DFT results

Calculations on tetragonal La$_2$ZrN$_2$Te$_2$ (I4/mmm, no. 139) with r2SCAN yield a mean Bader atomic volume of lanthanum of 20.8 Å^3, a mean Bader atomic volume of zirconium of 11.6 Å^3, a mean Bader atomic volume of nitrogen of 14.7 Å^3 and a mean Bader atomic volume of tellurium of 39.1 Å^3.
With r2SCAN, we obtain for orthorhombic TiCuZnIn (Pmmm, no. 47) a mean Bader atomic volume of titanium of 11.6 Å^3, a mean Bader atomic volume of copper of 16.1 Å^3, a mean Bader atomic volume of zinc of 16.2 Å^3 and a mean Bader atomic volume of indium of 20.0 Å^3.
Calculations on RbBaInBr6 (P-31c) with r2SCAN+rVV10 yield a mean Bader atomic volume of rubidium of 29.4 Å^3, a mean Bader atomic volume of barium of 29.4 Å^3, a mean Bader atomic volume of indium of 15.1 Å^3 and a mean Bader atomic volume of bromine of 43.4 Å^3.
Calculations on YCoNi (Imma) with r2SCAN yield a mean Bader atomic volume of yttrium of 14.6 Å^3, a mean Bader atomic volume of cobalt of 15.6 Å^3 and a mean Bader atomic volume of nickel of 15.9 Å^3.